First-principles data

[r²SCAN] LiAuSe (space group Fddd): average electron effective mass = 0.27 m_0